According to vdW-DF, Cd substituting for Ag in YAgIn5 in P4/mmm (1 in 4) (remark: doubtful: it includes the strain energy of another functional's geometry) has a substitution energy E$_{sub}$ of 0.23 eV.
At the PET-MAD-S 1.6 (machine-learned potential) level, a Pt atom occupying an Ir lattice site (site 1 of 4) in Sc$_{2}$HfIr$_{9}$ in P4/mmm (sublattice concentration 1/18) shows a substitution energy E$_{sub}$ of -0.46 eV.
At the MACE-MPA-0+D3(BJ) (machine-learned potential) level, a Sb atom occupying a Se lattice site (next to 1 Cu and 2 In) in CuIn$_{4}$AlSe$_{8}$ in P$\bar{4}$2m (sublattice concentration 1/16) shows a substitution energy E$_{sub}$ of 1.25 eV.
According to HSE06, an Au atom occupying a Pt lattice site (next to 6 Mg and 3 Sc) in MgScPt in P31m (sublattice concentration 1/18) has a substitution energy E$_{sub}$ of 1.20 eV.
According to HSE06, F substituting for O (next to 2 Ge and 1 Pd) in a sheet of Pd2GeO6 (1 in 30) has a substitution energy E$_{sub}$ of -1.19 eV.
At the PBEsol level, Ta substituting for Al in NiAs-type AlAs in P63/mmc (1 in 18) shows a substitution energy E$_{sub}$ of 0.38 eV.
At the HSE06 level, a Nb atom occupying a Te lattice site (6-fold site) in Te$_{4}$O$_{9}$ in R$\bar{3}$ (sublattice concentration 1/8) (remark: doubtful: it includes the strain energy of another functional's geometry) shows a substitution energy E$_{sub}$ of -4.48 eV.
According to PET-OMat-S (machine-learned potential), a Pt atom occupying a Ti lattice site in Ti$_{3}$Sn in Pm$\bar{3}$m (sublattice concentration 1/24) has a substitution energy E$_{sub}$ of -1.15 eV.
According to r2SCAN+D3(BJ), a Br atom occupying a Se lattice site (site 2 of 2) in niobium(IV) selenide in P6$_{3}$/mmc (sublattice concentration 1/32) (remark: doubtful: the cells may differ in a second way, such as a distortion that only some of them made, so their differences needn't come from the stated change) has a substitution energy E$_{sub}$ of -0.72 eV.
According to r2SCAN, a Sb atom occupying a Se lattice site (3-fold site) in Cs$_{2}$BaCd$_{2}$Se$_{4}$ in C2/m (sublattice concentration 1/12) has a substitution energy E$_{sub}$ of 2.40 eV.
At the r2SCAN level, a Li atom occupying a Pd lattice site in Pd$_{2}$Cu$_{3}$ in C2/m (sublattice concentration 1/12) shows a substitution energy E$_{sub}$ of -0.24 eV.
According to r2SCAN, Ge substituting for Al (2-fold site) in RhAl3 in P42/mnm (1 in 24) (remark: doubtful) has a substitution energy E$_{sub}$ of 1.02 eV.
According to HSE06, a Si atom occupying an Al lattice site (next to 6 Al and 4 Ni) in CaNi$_{5}$Al$_{7}$ in C2 (sublattice concentration 1/14) has a substitution energy E$_{sub}$ of -0.12 eV.
At the r2SCAN+D3(BJ) level, a Nb atom occupying a Si lattice site in 1T-silicon ditelluride (sublattice concentration 1/18) shows a substitution energy E$_{sub}$ of -0.96 eV.
At the r2SCAN+D3(BJ)-ATM level, an Au atom occupying a Zr lattice site in tetragonal zirconium(IV) oxide (sublattice concentration 1/16) shows a substitution energy E$_{sub}$ of 12.88 eV.
According to HSE06, a Sb atom occupying a Si lattice site in HP-clinoenstatite magnesium metasilicate (sublattice concentration 1/12) (remark: doubtful: it includes the strain energy of another functional's geometry) has a substitution energy E$_{sub}$ of 7.01 eV.
According to r2SCAN, a Te atom occupying a S lattice site (next to 3 Hf and 3 Sc) in Sc$_{3}$HfC$_{2}$S$_{2}$ in P3m1 (sublattice concentration 1/8) has a substitution energy E$_{sub}$ of 2.90 eV.
According to PBEsol, a Ce atom occupying a Th lattice site in Rb$_{2}$CaThSe$_{4}$ in P2/m (sublattice concentration 1/4) has a substitution energy E$_{sub}$ of 0.56 eV.
According to MACE-MPA-0+D3(BJ) (machine-learned potential), Cd substituting for In (site 1 of 2) in In2Ga2SeTe3 in P3m1 (1 in 8) has a substitution energy E$_{sub}$ of 0.50 eV.
At the MACE-MPA-0 (machine-learned potential) level, Ba substituting for Sr in Sr2ZrTiO6 in C2/m (1 in 6) shows a substitution energy E$_{sub}$ of 0.29 eV.
At the PBEsol level, Hg substituting for Ga in LaCu2Ga3 in P6/mmm (1 in 18) shows a substitution energy E$_{sub}$ of 0.52 eV.
At the HSE06 level, a Ge atom occupying a S lattice site in stannite copper cadmium tin sulphide in I$\bar{4}$2m (sublattice concentration 1/16) (remark: doubtful: it includes the strain energy of another functional's geometry) shows a substitution energy E$_{sub}$ of 3.05 eV.
According to LDA, an I atom occupying a Se lattice site (next to 1 Cd and 3 Zn) in Cd$_{3}$Zn$_{2}$S$_{2}$Se$_{3}$ in Cm (sublattice concentration 1/9) (remark: doubtful: it includes the strain energy of another functional's geometry) has a substitution energy E$_{sub}$ of 1.05 eV.
According to r2SCAN+SOC, a Ga atom occupying a Ge lattice site (next to 3 Hf and 6 Rh) in HfRhGe in P31m (sublattice concentration 1/9) has a substitution energy E$_{sub}$ of -0.04 eV.